Calculations on hexagonal Cd2PbS3 [P63mc, #186] with PBEsol yield a conventional cell volume of 330.9 Å³ and a number of formula units Z of 2.
Calculations on orthorhombic Ge2N2O [Cmc21, #36] with MACE-MPA-0+D3(BJ) (machine-learned potential) yield a conventional cell volume (Z = 4) of 275.5 Å³.
Calculations on cubic Mg4LaY [F-43m, #216] with r2SCAN yield a cell volume of 651.4 Å³, a number of formula units Z of 4 and a volume per atom of 27.14 Å³.
With r2SCAN, we obtain for Cs2TlSrBr5 [C2/m] a unit-cell volume (Z = 4) of 1727 Å³.
With PET-OMat-S (machine-learned potential), we obtain for orthorhombic CoFe2 [Fmmm, #69] a unit-cell volume (Z = 4) of 137.6 Å³.
Calculations on IrSn [P21/c] with PET-OMat-S (machine-learned potential) yield a volume of the unit cell of 144.6 Å³ and a number of formula units Z of 4.
With TM, we obtain for orthorhombic Ta3P5 [Cmcm, #63] a unit-cell volume (Z = 4) of 566.3 Å³.
Calculations on tetragonal Gd2BiO2 [I4/mmm, #139] with MACE-MPA-0 (machine-learned potential) yield a unit cell volume of 211.7 Å³ and a number of formula units Z of 2.
Calculations on trigonal AlSbSiO6 [P321, #150] with r²SCAN+rVV10 yield a volume of the conventional unit cell (Z = 3) of 244.4 Å³.
With r2SCAN, we obtain for tetragonal Zr2ZnH2 [I4/mmm, #139] a volume of the conventional unit cell (Z = 2) of 128.9 Å³.
Calculations on monoclinic In3AlGa2P5Bi [Cm, #8] with HSE06 yield a unit cell volume of 592.2 Å³ and a number of formula units Z of 2.
With PBEsol, we obtain for tetragonal LuRu2Ga2B [P4/mmm, #123] a cell volume V (Z = 1) of 90.30 Å³.
Calculations on cubic YPt4Ge12 [Im-3, #204] with PBEsol yield a unit cell volume (34 atoms) of 635.8 Å³ and a volume per atom of 18.70 Å³.
Calculations on cotunnite-type calcium dihydride [Pnma, #62] with HSEsol yield a unit cell volume (Z = 4) of 138.1 Å³ and a volume per atom of 11.51 Å³.
With PBEsol, we obtain for orthorhombic SnAs3 [Pmm2, #25] a volume of the conventional unit cell of 88.56 Å³ and a number of atoms in the cell of 4.
Calculations on rutile ZnF2 [P42/mnm] with PET-MAD-S 1.6 (machine-learned potential) yield a conventional cell volume of 69.16 Å³ and a number of atoms in the cell of 6.
With r²SCAN+D3(BJ), we obtain for monoclinic C4H6O [C2/c, #15] (remark: doubtful: two programs disagree under rVV10) a unit cell volume of 1096 Å³, a number of formula units Z of 12 and a volume per atom of 8.305 Å³.
With WC, we obtain for rhombohedral MgZnO2 [R3m, #160] a cell volume V (hexagonal axes) of 142.1 Å³ and a number of formula units Z of 3.
With r²SCAN+D3(BJ), we obtain for monoclinic V3TeSe5 [Cm, #8] (remark: doubtful: a missing or small moment may come from starting with too little spin, or none) a volume of the conventional unit cell of 365.3 Å³ and a number of formula units Z of 2.
With r2SCAN, we obtain for monoclinic Mn5Co3B32 [P2/m, #10] a volume of the unit cell (Z = 1) of 287.6 Å³ and a volume per atom of 7.190 Å³.
With PBEsol+D3, we obtain for cubic gallium monosulfide [Fm-3m, #225] a unit cell volume of 136.7 Å³ and a number of formula units Z of 4.
Calculations on monoclinic rubidium hexafluorophosphate [C2/m, #12] with PBEsol yield a cell volume V (Z = 2) of 257.9 Å³.
With rVV10, we obtain for tetragonal CuZn2AlTe4 [I-42m, #121] a cell volume of 467.9 Å³ and a number of atoms in the cell of 16.
With r²SCAN+rVV10, we obtain for monoclinic Cd7Se6Cl2 [Pm, #6] a cell volume (15 atoms) of 433.2 Å³.